Simulation summary

| crystal | space group | method | result |
|---|---|---|---|
| Rh5Al | Cmmm | r2SCAN | nearest neighbours (Rh–Al) 2.68 Å; nearest neighbours (Rh–Rh) 2.68 Å |
| AlNpF6 | Fm-3m, No. 225 | r2SCAN+U | nearest neighbours (Al–F) 1.81 Å; nearest neighbours (Np–F) 2.32 Å |
| Sn2SCl2 | P21/m, No. 11 | r2SCAN+rVV10 | nearest neighbours (Sn–Cl) 2.60 Å; nearest neighbours (Sn–S) 2.62 Å |
| La2Ni2AsP | P-6m2 | r2SCAN | nearest neighbours (Ni–As) 2.36 Å; nearest neighbours (Ni–P) 2.36 Å; nearest neighbours (La–Ni) 3.10 Å |
| Rh6Zn5Al | Cmmm, No. 65 | r2SCAN | nearest neighbours (Rh–Al) 2.56 Å; nearest neighbours (Rh–Zn) 2.57 Å |
| K3Ba2PaSe6 | C2/m, No. 12 | r2SCAN+rVV10 | nearest neighbours (Pa–Se) 2.80 Å; nearest neighbours (Ba–Se) 3.23 Å; nearest neighbours (K–Se) 3.25 Å |
| CaPdZn | Pnma, No. 62 | r2SCAN | nearest neighbours (Pd–Zn) 2.60 Å; nearest neighbours (Ca–Pd) 3.03 Å |
| Ba2ZnNpO6 | Fm-3m, No. 225 | r2SCAN | nearest neighbours (Np–O) 2.06 Å; nearest neighbours (Zn–O) 2.12 Å; nearest neighbours (Ba–O) 2.96 Å |
| PbAlSbO6 | P-31c | r2SCAN | nearest neighbours (Al–O) 1.90 Å; nearest neighbours (Sb–O) 1.98 Å; nearest neighbours (Pb–O) 2.20 Å |
| Sr3Ga10TiO20 | C2/m, No. 12 | r2SCAN | nearest neighbours (Ga–O) 1.81 Å; nearest neighbours (Ti–O) 1.92 Å; nearest neighbours (Sr–O) 2.47 Å |
| Sr3Cu2Ga9 | Immm, No. 71 | r2SCAN | nearest neighbours (Cu–Ga) 2.53 Å; nearest neighbours (Ga–Ga) 2.62 Å; nearest neighbours (Sr–Ga) 3.17 Å |
| La2RhAu | R-3m, No. 166 | r2SCAN | nearest neighbours (La–Rh) 2.90 Å; nearest neighbours (La–Au) 3.16 Å |
| ScZrCu | C2/m, No. 12 | r2SCAN | nearest neighbours (Sc–Cu) 2.79 Å; nearest neighbours (Zr–Cu) 2.81 Å |
| Mg3(BO3)(OH)2F | Pm, No. 6 | r2SCAN | nearest neighbours (H–O) 0.96 Å; nearest neighbours (B–O) 1.39 Å; nearest neighbours (Mg–O) 1.98 Å; nearest neighbours (Mg–F) 1.99 Å |
| LiAg2Br3 | Cc, No. 9 | r2SCAN+rVV10 | nearest neighbours (Li–Br) 2.49 Å; nearest neighbours (Ag–Br) 2.66 Å |
| VCu3Zn2 | P4/mmm, No. 123 | r2SCAN | nearest neighbours (Cu–Zn) 2.58 Å; nearest neighbours (V–V) 2.61 Å |